formula & symmetry & system & method & remark & result \\
\hline
tetragonal Zn2GeSiN4 & #82 & holes & HSE06 + SOC & - & peak thermoelectric power factor per relaxation time at 300 K 56 ×10¹⁰ W/(m K² s); peak thermoelectric power factor per relaxation time at 600 K 83 ×10¹⁰ W/(m K² s); peak thermoelectric power factor per relaxation time at 900 K 88 ×10¹⁰ W/(m K² s) \\
monoclinic Mo2CuSbO8 & #15 & holes & r²SCAN + SOC & The undoped crystal's own electrons and holes change the coefficient by 10 μV/K or more up to 10¹⁹ per cm³ at 600 K and up to 10²⁰ at 900 K, and the second set's often at heavier doping and lower temperature too. Those values, of which some even have their sign reversed, hang on the gap, and on giving electrons and holes the same relaxation time. r2SCAN usually makes a gap too narrow. HSE06 gives these bands a gap of 1.51 eV; The holes are so heavy that they may hop rather than move in bands, which the calculation assumes & peak thermoelectric power factor per relaxation time at 300 K 5.8 ×10¹⁰ W/(m K² s); peak thermoelectric power factor per relaxation time at 600 K 4.7 ×10¹⁰ W/(m K² s); peak thermoelectric power factor per relaxation time at 900 K 3.7 ×10¹⁰ W/(m K² s) \\
tetragonal TaO2 & #88 & negative charge carriers (e⁻) & r²SCAN + SOC & The undoped crystal's own electrons and holes change the coefficient by 10 μV/K or more up to 10¹⁹ per cm³ at 600 K and up to 10²⁰ at 900 K, and the second set's often at heavier doping and lower temperature too. Those values hang on the gap, and on giving electrons and holes the same relaxation time. r2SCAN usually makes a gap too narrow. HSE06 gives these bands a gap of 1.32 eV & peak thermoelectric power factor per relaxation time at 300 K 18 ×10¹⁰ W/(m K² s); peak thermoelectric power factor per relaxation time at 600 K 31 ×10¹⁰ W/(m K² s); peak thermoelectric power factor per relaxation time at 900 K 35 ×10¹⁰ W/(m K² s) \\
tetragonal Ca2Ba2P2Se & #139 & holes & r²SCAN + SOC & The undoped crystal's own electrons and holes change the coefficient by 10 μV/K or more up to 10¹⁸ per cm³ at 600 K and up to 10¹⁹ at 900 K, and the second set's often at heavier doping and lower temperature too. Those values, of which some even have their sign reversed, hang on the gap, and on giving electrons and holes the same relaxation time. r2SCAN usually makes a gap too narrow. HSE06 gives these bands a gap of 1.00 eV & peak thermoelectric power factor per relaxation time at 300 K 8.8 ×10¹⁰ W/(m K² s); peak thermoelectric power factor per relaxation time at 600 K 16 ×10¹⁰ W/(m K² s); peak thermoelectric power factor per relaxation time at 900 K 23 ×10¹⁰ W/(m K² s) \\
Al2SbP & I-42d & electrons & r²SCAN + SOC & - & peak thermoelectric power factor per relaxation time at 300 K 8.5 ×10¹⁰ W/(m K² s); peak thermoelectric power factor per relaxation time at 600 K 24 ×10¹⁰ W/(m K² s); peak thermoelectric power factor per relaxation time at 900 K 44 ×10¹⁰ W/(m K² s) \\
KIO4 & I41/a & electrons & HSE06 + SOC & - & peak thermoelectric power factor per relaxation time at 300 K 3.4 ×10¹⁰ W/(m K² s); peak thermoelectric power factor per relaxation time at 600 K 9.0 ×10¹⁰ W/(m K² s); peak thermoelectric power factor per relaxation time at 900 K 15 ×10¹⁰ W/(m K² s) \\
orthorhombic Mg2SrO3 & #71 & holes & r²SCAN + SOC & - & maximum power factor divided by relaxation time at 300 K with a Seebeck coefficient magnitude of at least 100 μV/K 4.9 ×10¹⁰ W/(m K² s) \\
monoclinic Ge2SiS4 & #14 & negative charge carriers (e⁻) & r²SCAN + SOC & - & peak thermoelectric power factor per relaxation time at 300 K 21 ×10¹⁰ W/(m K² s); peak thermoelectric power factor per relaxation time at 600 K 40 ×10¹⁰ W/(m K² s); peak thermoelectric power factor per relaxation time at 900 K 48 ×10¹⁰ W/(m K² s) \\
wurtzite BAs & P63mc & holes & HSE06 + SOC & - & maximum power factor divided by relaxation time at 300 K with a Seebeck coefficient magnitude of at least 100 μV/K 3.2 ×10¹⁰ W/(m K² s); maximum power factor divided by relaxation time at 900 K with a Seebeck coefficient magnitude of at least 100 μV/K 26 ×10¹⁰ W/(m K² s) \\
BiRuSe & P21/c & electrons & HSE06 + SOC & - & maximum power factor divided by relaxation time at 300 K with a Seebeck coefficient magnitude of at least 100 μV/K 7.3 ×10¹⁰ W/(m K² s) \\
SiN2 & Pa-3 & electrons & r²SCAN + SOC & - & peak thermoelectric power factor per relaxation time at 300 K 32 ×10¹⁰ W/(m K² s); peak thermoelectric power factor per relaxation time at 600 K 90 ×10¹⁰ W/(m K² s); peak thermoelectric power factor per relaxation time at 900 K 140 ×10¹⁰ W/(m K² s) \\
beta-MoO3 & #14 & holes & HSE06 + SOC & - & peak thermoelectric power factor per relaxation time at 300 K 30 ×10¹⁰ W/(m K² s); peak thermoelectric power factor per relaxation time at 600 K 52 ×10¹⁰ W/(m K² s); peak thermoelectric power factor per relaxation time at 900 K 64 ×10¹⁰ W/(m K² s) \\
tetragonal VNbO5 & #129 & negative charge carriers (e⁻) & r²SCAN + SOC & - & peak thermoelectric power factor per relaxation time at 300 K 12 ×10¹⁰ W/(m K² s); peak thermoelectric power factor per relaxation time at 600 K 27 ×10¹⁰ W/(m K² s); peak thermoelectric power factor per relaxation time at 900 K 40 ×10¹⁰ W/(m K² s) \\
cubic perovskite AlLaO3 & - & negative charge carriers (e⁻) & HSE06 + SOC & - & peak thermoelectric power factor per relaxation time at 300 K 5.6 ×10¹⁰ W/(m K² s); peak thermoelectric power factor per relaxation time at 600 K 16 ×10¹⁰ W/(m K² s); peak thermoelectric power factor per relaxation time at 900 K 28 ×10¹⁰ W/(m K² s) \\
orthorhombic MgBa2SbAs & #36 & negative charge carriers (e⁻) & r²SCAN + SOC & - & peak thermoelectric power factor per relaxation time at 300 K 5.0 ×10¹⁰ W/(m K² s); peak thermoelectric power factor per relaxation time at 900 K 27 ×10¹⁰ W/(m K² s) \\
tetragonal NdOCl & #129 & negative charge carriers (e⁻) & r²SCAN + SOC & - & maximum power factor divided by relaxation time at 300 K with a Seebeck coefficient magnitude of at least 100 μV/K 3.1 ×10¹⁰ W/(m K² s); maximum power factor divided by relaxation time at 600 K with a Seebeck coefficient magnitude of at least 100 μV/K 8.8 ×10¹⁰ W/(m K² s) \\
hexagonal BaAlBO3F2 & #176 & negative charge carriers (e⁻) & r²SCAN + SOC & - & maximum power factor divided by relaxation time at 300 K with a Seebeck coefficient magnitude of at least 100 μV/K 2.8 ×10¹⁰ W/(m K² s) \\
AgCu2TaSe4 & P-42m & electrons & r²SCAN + SOC & - & peak thermoelectric power factor per relaxation time at 300 K 13 ×10¹⁰ W/(m K² s); peak thermoelectric power factor per relaxation time at 600 K 25 ×10¹⁰ W/(m K² s); peak thermoelectric power factor per relaxation time at 900 K 31 ×10¹⁰ W/(m K² s) \\
rhombohedral GeSb2Te4 & #160 & negative charge carriers (e⁻) & HSE06 + SOC & - & maximum power factor divided by relaxation time at 600 K with a Seebeck coefficient magnitude of at least 100 μV/K 29 ×10¹⁰ W/(m K² s) \\
Na2LiAlF6 & P21/c & holes & HSE06 + SOC & The holes are so heavy that they may hop rather than move in bands, which the calculation assumes & peak thermoelectric power factor per relaxation time at 300 K 13 ×10¹⁰ W/(m K² s); peak thermoelectric power factor per relaxation time at 600 K 12 ×10¹⁰ W/(m K² s); peak thermoelectric power factor per relaxation time at 900 K 12 ×10¹⁰ W/(m K² s) \\
orthorhombic BaGeN2 & #64 & negative charge carriers (e⁻) & HSE06 + SOC & - & peak thermoelectric power factor per relaxation time at 300 K 5.0 ×10¹⁰ W/(m K² s); peak thermoelectric power factor per relaxation time at 600 K 15 ×10¹⁰ W/(m K² s); peak thermoelectric power factor per relaxation time at 900 K 25 ×10¹⁰ W/(m K² s) \\
rhombohedral TeSe2 & #166 & negative charge carriers (e⁻) & HSE06 + SOC & - & peak thermoelectric power factor per relaxation time at 300 K 3.3 ×10¹⁰ W/(m K² s); peak thermoelectric power factor per relaxation time at 600 K 11 ×10¹⁰ W/(m K² s); peak thermoelectric power factor per relaxation time at 900 K 20 ×10¹⁰ W/(m K² s) \\
trigonal SnTl2As2S6 & #147 & holes & r²SCAN + SOC & The undoped crystal's own electrons and holes change the coefficient by 10 μV/K or more up to 10¹⁸ per cm³ at 900 K, and the second set's often at heavier doping and lower temperature too. Those values hang on the gap, and on giving electrons and holes the same relaxation time. r2SCAN usually makes a gap too narrow. HSE06 gives these bands a gap of 1.64 eV & peak thermoelectric power factor per relaxation time at 300 K 23 ×10¹⁰ W/(m K² s); peak thermoelectric power factor per relaxation time at 600 K 49 ×10¹⁰ W/(m K² s); peak thermoelectric power factor per relaxation time at 900 K 62 ×10¹⁰ W/(m K² s) \\
monoclinic SeS2 & #5 & negative charge carriers (e⁻) & HSE06 + SOC & - & maximum power factor divided by relaxation time at 300 K with a Seebeck coefficient magnitude of at least 100 μV/K 9.8 ×10¹⁰ W/(m K² s) \\
orthorhombic AgYSrSe2S & #63 & holes & r²SCAN + SOC & - & maximum power factor divided by relaxation time at 600 K with a Seebeck coefficient magnitude of at least 100 μV/K 19 ×10¹⁰ W/(m K² s) \\
LaAsO4 & I41/a & holes & r²SCAN + SOC & The holes are so heavy that they may hop rather than move in bands, which the calculation assumes & peak thermoelectric power factor per relaxation time at 300 K 21 ×10¹⁰ W/(m K² s); peak thermoelectric power factor per relaxation time at 600 K 28 ×10¹⁰ W/(m K² s); peak thermoelectric power factor per relaxation time at 900 K 29 ×10¹⁰ W/(m K² s) \\
triclinic C2H5KN3O4PS & #2 & negative charge carriers (e⁻) & HSE06 + SOC & - & peak thermoelectric power factor per relaxation time at 300 K 6.6 ×10¹⁰ W/(m K² s); peak thermoelectric power factor per relaxation time at 600 K 8.2 ×10¹⁰ W/(m K² s); peak thermoelectric power factor per relaxation time at 900 K 7.7 ×10¹⁰ W/(m K² s) \\
orthorhombic HfCa2S4 & #65 & negative charge carriers (e⁻) & r²SCAN + SOC & - & peak thermoelectric power factor per relaxation time at 300 K 9.1 ×10¹⁰ W/(m K² s); peak thermoelectric power factor per relaxation time at 600 K 28 ×10¹⁰ W/(m K² s); peak thermoelectric power factor per relaxation time at 900 K 47 ×10¹⁰ W/(m K² s) \\
orthorhombic AlInSr2S5 & #36 & negative charge carriers (e⁻) & HSE06 + SOC & - & peak thermoelectric power factor per relaxation time at 300 K 8.0 ×10¹⁰ W/(m K² s); peak thermoelectric power factor per relaxation time at 900 K 35 ×10¹⁰ W/(m K² s) \\
orthorhombic AgK2P & #63 & negative charge carriers (e⁻) & r²SCAN + SOC & - & peak thermoelectric power factor per relaxation time at 300 K 4.0 ×10¹⁰ W/(m K² s); peak thermoelectric power factor per relaxation time at 600 K 13 ×10¹⁰ W/(m K² s); peak thermoelectric power factor per relaxation time at 900 K 28 ×10¹⁰ W/(m K² s) \\
elpasolite YNaK2F6 & - & negative charge carriers (e⁻) & HSE06 + SOC & - & peak thermoelectric power factor per relaxation time at 300 K 3.1 ×10¹⁰ W/(m K² s); peak thermoelectric power factor per relaxation time at 600 K 8.8 ×10¹⁰ W/(m K² s); peak thermoelectric power factor per relaxation time at 900 K 16 ×10¹⁰ W/(m K² s) \\
PtS-type PtO & - & holes & r²SCAN + SOC & The undoped crystal's own electrons and holes change the coefficient by 10 μV/K or more up to 10²⁰ per cm³ at 300 K, up to 10²¹ at 600 K and up to 10²¹ at 900 K, and the second set's often at heavier doping and lower temperature too. Those values hang on the overlap, and on giving electrons and holes the same relaxation time. r2SCAN can close a real gap & peak thermoelectric power factor per relaxation time at 300 K 19 ×10¹⁰ W/(m K² s); peak thermoelectric power factor per relaxation time at 600 K 54 ×10¹⁰ W/(m K² s); peak thermoelectric power factor per relaxation time at 900 K 74 ×10¹⁰ W/(m K² s) \\